First-principles data

With HSE06, we obtain for Pb6S5Se in C2/m a unit cell dimension a of 7.347 Å, a lattice parameter b of 12.74 Å, a lattice constant c of 7.351 Å, a mass per unit volume of 7.593 g/cc, an average nearest-neighbor distance of 2.975 Å and a β (conventional cell) of 109.5 degrees.

With r²SCAN+rVV10, we obtain for La2P2Y in P4/mbm a worst-axis resistivity scaling figure of merit ρ0 × λ of 25.7 ×10⁻¹⁶ Ω m² and a spin polarization P of the electric current of 8 %.